Computed values

Q: What does r2SCAN with HSE06 band edges give for the Y self-interstitial (Y_i) in rock-salt yttrium nitride [No. 225] (growth conditions most conducive to defect formation) (remark: further charges may be stable)?
A: The defect formation energy at mid-gap is 4.89 eV.

Task: estimate the r2SCAN with HSE06 band edges result for Cl incorporated on the O sublattice (Cl_O) in β-Cs2I4O11 (4e (0.4, 0.03, 0.61), μ_i from equilibrium with the host's decomposition phases) (remark: further charges may be stable).
Answer: defect formation energy at mid-gap 1.76 eV